Simulation summary

compound  symmetry  system  theory  remark  result
wurtzite GaAs  P63mc  V on Ga's site  r2SCAN with HSE06 band edges  -  zero phonon line (hole capture at charge -1) 1.14 eV; relaxation energy (hole capture at charge -1) 0.13 eV; mean phonon energy (hole capture at charge -1) 19 meV; lower bound on the Huang Rhys factor (hole capture at charge -1) 6.7; classical barrier to nonradiative capture (hole capture at charge -1) 1.99 eV; emission peak if radiative (hole capture at charge -1) 1.01 eV
Lu2Si2O7  C2/m  interstitial Si  r2SCAN with HSE06 band edges  further charges may be stable  zero phonon line (electron capture at charge +4) 3.47 eV; relaxation energy (electron capture at charge +4) 2.28 eV; emission peak if radiative (electron capture at charge +4) 1.19 eV; emission width at 300 K (electron capture at charge +4) 0.82 eV
SiSe2  I4/mcm  F(Se)  r2SCAN+rVV10 with HSE06 band edges  -  zero phonon line (hole capture at charge -1) 1.75 eV; relaxation energy (hole capture at charge -1) 0.78 eV; mean phonon energy (hole capture at charge -1) 29 meV; classical barrier to nonradiative capture (hole capture at charge -1) 0.31 eV; emission peak if radiative (hole capture at charge -1) 0.98 eV; emission width at 300 K (hole capture at charge -1) 0.50 eV
wurtzite GaN  P63mc  interstitial Ga  DD-RSH-CAM  further charges may be stable  zero phonon line (hole capture at charge +2) 2.53 eV; relaxation energy (hole capture at charge +2) 0.72 eV; mean phonon energy (hole capture at charge +2) 70 meV; lower bound on the Huang Rhys factor (hole capture at charge +2) 10.3; classical barrier to nonradiative capture (hole capture at charge +2) 1.13 eV; emission peak if radiative (hole capture at charge +2) 1.81 eV